Computed values

crystal  symmetry  theory  formation energy [eV/atom]
Co₂La₂GeSi  P4mm, no. 99  N12  -0.8